DFT results

When Mo1 Pd1 Se4 (P2_1/c) is calculated with r2SCAN (remark: doubtful: a missing or small moment may come from starting with too little spin, or none), the conventional cell volume is 235.7 Å³ and the number of atoms in the cell is 12.

We ran SevenNet-l3i5 (machine-learned potential) on Bi1 Cs2 F5 O1 (I4mm) and found that its conventional cell volume is 436.3 Å³ and its number of formula units Z is 2.